When MgCs$_{4}$AsP (R3m, rhombohedral) is calculated with PET-OMAD-S+D3(BJ) (machine-learned potential), the cell volume (hexagonal axes) is 889.6 Å³ and the number of formula units Z is 3.
We ran r²SCAN on Mo$_{2}$Cr$_{2}$Si$_{2}$N$_{7}$ (P$\bar{3}$m1, trigonal) and found that its cell volume is 129.1 Å³ and its number of formula units Z is 1.
When AuLaSbH (P3m1, trigonal) is calculated with PBEsol, the cell volume is 80.54 Å³ and the number of formula units Z is 1.
When PbBa$_{2}$GeF$_{12}$ (C2/m, monoclinic) is calculated with PBEsol, the cell volume is 473.2 Å³ and the number of formula units Z is 2.
We ran LDA on GeOS (P4/nmm, tetragonal) and found that its cell volume (Z = 2) is 78.04 Å³.
We ran r²SCAN+rVV10 on WAs2 (C2/m) and found that its cell volume (12 atoms) is 202.3 Å³.
We ran r²SCAN+rVV10 on AlAuHf (P6$_{3}$/mmc, hexagonal) and found that its cell volume (6 atoms) is 106.4 Å³ and its volume per atom is 17.74 Å³.
When Mn$_{8}$Zr$_{3}$Hf (P3m1, trigonal) is calculated with SevenNet-0 (machine-learned potential), the cell volume is 172.5 Å³, the number of formula units Z is 1 and the volume per atom is 14.37 Å³.
We ran HSE06 on TiHfN$_{2}$ (Pmmn, orthorhombic) and found that its cell volume is 84.36 Å³ and its number of formula units Z is 2.
We ran r²SCAN on CoMnAs (P$\bar{6}$2m, hexagonal) and found that its cell volume (Z = 3) is 118.4 Å³.
We ran PBEsol on Al$_{7}$As$_{2}$Sb$_{5}$ (R3m, rhombohedral) and found that its cell volume (hexagonal axes) is 1147 Å³ and its number of atoms in the cell is 42.
We ran PBEsol on defect chalcopyrite ZnGa2S4 (I-4) and found that its cell volume (Z = 2) is 285.1 Å³.
When Hg(NO3)(OH) (P21/c) is calculated with r²SCAN+rVV10, the cell volume is 324.0 Å³, the number of formula units Z is 4 and the volume per atom is 11.57 Å³.
We ran LDA on AlBSb$_{2}$ (Pmma, orthorhombic) and found that its cell volume (8 atoms) is 198.5 Å³ and its volume per atom is 24.82 Å³.
When rock salt ZrN (Fm$\bar{3}$m, cubic) is calculated with HSE06, the cell volume (Z = 4) is 94.92 Å³.
When SnSSe (C2/m, monoclinic) is calculated with LDA, the cell volume is 276.9 Å³ and the number of atoms in the cell is 12.